Computed values

Q: What does r2SCAN meta-GGA give for Sc2CrTeO8 [Cmmm, orthorhombic]?
A: The me* is 3.80 m_0.

Task: estimate the r2SCAN meta-GGA result for YAcGeO5 [C2/c, monoclinic].
Answer: me* 0.40 m_0

Q: What does DFT (PBEsol) give for CdAlPSe [R3m, rhombohedral]?
A: The me* is 0.12 m_0.

Task: estimate the r2SCAN+rVV10 result for Hg3MnTe4 [P-43m].
Answer: me* 0.06 m_0

Task: estimate the DFT (PBEsol) result for K2YSbTe4 [P2/m, monoclinic].
Answer: me* 0.20 m_0

Task: estimate the DFT (PBEsol) result for CdAlCl5 [Immm, orthorhombic].
Answer: me* 0.25 m_0

Task: estimate the r2SCAN meta-GGA result for Np(PO4)Cl [C2/m, monoclinic].
Answer: me* 23.00 m_0

Task: estimate the r2SCAN meta-GGA result for CsBe2AcF8 [R-3, rhombohedral].
Answer: me* 0.55 m_0

Task: estimate the AK13 result for NO2 [P-1, triclinic] (under 3 GPa pressure) (remark: doubtful).
Answer: me* 4.11 m_0

Q: What does r2SCAN meta-GGA give for SrSnO3 [C2/m, monoclinic]?
A: The me* is 0.36 m_0.

Q: What does r2SCAN meta-GGA give for Cs2KHfOF5 [I4mm, tetragonal]?
A: The me* is 0.49 m_0.

Task: estimate the r2SCAN meta-GGA result for La4Al2O9 [P21/c, monoclinic].
Answer: me* 0.66 m_0

Task: estimate the rev-vdW-DF2 result for Sn2Ge2S3Te [Pm] (remark: doubtful).
Answer: me* 0.34 m_0

Task: estimate the DFT (PBEsol) result for ordered In0.5Al0.5N [P3m1, trigonal] (uniaxial strain ε = +0.5% along [0001]).
Answer: me* 0.14 m_0

Q: What does WC give for Pb8Se3Te5 [P2/m]?
A: The me* is 0.13 m_0.

Q: What does DFT (PBEsol) give for BaAgBiTe3 [P21/m, monoclinic]?
A: The me* is 0.21 m_0.

Task: estimate the r2SCAN meta-GGA result for CaPdSe2O6 [C2/c] (remark: doubtful).
Answer: me* 3.96 m_0

Q: What does r2SCAN meta-GGA give for Zn6HfO8 [Fm-3m, cubic]?
A: The me* is 0.24 m_0.

Task: estimate the r2SCAN meta-GGA result for CsScTe2 [P63/mmc, hexagonal] (keeping the RbScTe2 lattice).
Answer: me* 0.57 m_0

Q: What does r2SCAN+rVV10 give for PbHoInBr6 [P-31c, trigonal]?
A: The me* is 1.20 m_0.

Q: What does r2SCAN+rVV10 give for CsAgCu2Cl4 [I222, orthorhombic]?
A: The me* is 0.60 m_0.

Q: What does HLE16 give for C5H4Br2OS2 [C2/c, monoclinic] (under 2 GPa pressure)?
A: The me* is 1.89 m_0.

Q: What does r2SCAN+U+rVV10 give for CoMnO4 [C2/m, monoclinic]?
A: The me* is 1.10 m_0.

Q: What does DFT (PBEsol) give for ZnSiSbP [I212121, orthorhombic]?
A: The me* is 0.14 m_0.